First-principles data

At the phonons at Γ and the response to a field (r²SCAN+rVV10) level, Te2TlY in R-3m, No. 166 shows a static permittivity entered in the AMSET transport calculation of 19.7 and a ħω_po of 16 meV.

At the r²SCAN with spin–orbit coupling level, CoFe6Pt in R-3m, No. 166 shows a MAE/V of -1.58 MJ/m³, an E_MAE of -0.14 meV per magnetic atom and a spin part of the magnetisation of 2.29 T.